{"compound": "tetragonal SnVTi₂", "space_group": "P4₂/mmc", "method": "PET-OMat-S (machine-learned potential)", "unit-cell volume (Z = 2) [Å³]": 136.7}
{"compound": "monoclinic Ga₃PdCa₂", "space_group": "Cm", "method": "r2SCAN", "unit-cell volume [Å³]": 248.0, "number of atoms in the cell": 12}
{"compound": "monoclinic C₃H₃N₃Cl₄", "space_group": "C2", "method": "r2SCAN", "unit-cell volume (26 atoms) [Å³]": 448.0, "volume per atom [Å³]": 17.23}
{"compound": "hexagonal LaF₃", "space_group": "P6₃/mmc", "method": "PBEsol", "unit-cell volume [Å³]": 107.6, "number of atoms in the cell": 8}
{"compound": "tetragonal MnPbCs₄Se₄", "space_group": "I-4", "method": "PBE", "unit-cell volume [Å³]": 787.2, "number of atoms in the cell": 20}
{"compound": "KAlTi2O6", "space_group": "Pmm2", "method": "PBEsol", "unit-cell volume (10 atoms) [Å³]": 133.5}
{"compound": "defect chalcopyrite In₂HgTe₄", "space_group": "I-4", "method": "r²SCAN+rVV10", "unit-cell volume (14 atoms) [Å³]": 492.1}
{"compound": "tetragonal SnTaTi", "space_group": "I4/mmm", "method": "r2SCAN", "unit-cell volume [Å³]": 233.8, "number of formula units Z": 4}
{"compound": "SrAgGe", "space_group": "P-6m2", "method": "r2SCAN", "unit-cell volume [Å³]": 74.79, "number of formula units Z": 1}
{"compound": "monoclinic WSr₂O₄S", "space_group": "C2/c", "method": "r2SCAN", "unit-cell volume (Z = 20) [Å³]": 3099}
{"compound": "orthorhombic USSe", "space_group": "Pnma", "method": "CHGNet 0.3.0 (machine-learned potential)", "unit-cell volume (Z = 4) [Å³]": 260.9}
{"compound": "Be3CdZn2Se6", "space_group": "P3m1", "method": "PBEsol", "unit-cell volume [Å³]": 244.9, "number of atoms in the cell": 12}
{"compound": "CaZn2In", "space_group": "P4/mmm", "method": "PET-OMAD-S (machine-learned potential)", "unit-cell volume (Z = 1) [Å³]": 83.34, "volume per atom [Å³]": 20.84}
{"compound": "orthorhombic Mg₂SiC₂", "space_group": "Ibam", "method": "HSEsol", "unit-cell volume [Å³]": 231.4, "number of atoms in the cell": 20}
{"compound": "rhombohedral Na₂HCl", "space_group": "R-3m", "method": "PBEsol", "unit-cell volume (hexagonal axes, 12 atoms) [Å³]": 219.6, "volume per atom [Å³]": 18.30}
{"compound": "HfSb", "space_group": "Cmcm", "method": "r2SCAN", "unit-cell volume (24 atoms) [Å³]": 550.6}